Calculations on Sr6ZnIn3 (space group P21/m) with DFT (r2SCAN) yield a bulk resistivity times mean free path along the axis where the product is largest of 124 ×10⁻¹⁶ Ω m².